First-principles data

At the r²SCAN+rVV10 with HSE06 band edges level, an arsenene/SnSb₂Te₄ van der Waals heterostructure shows a CBO (arsenene relative to SnSb₂Te₄) of 0.859 eV.